{"compound": "Al₂AgCuCo₄", "space_group": "Cmmm", "method": "r2SCAN", "cell volume V [Å³]": 201.9, "number of atoms in the cell": 16}
{"compound": "NbCu₂O₄F", "space_group": "P4/nmm", "method": "r2SCAN", "cell volume V [Å³]": 188.6, "number of formula units Z": 2}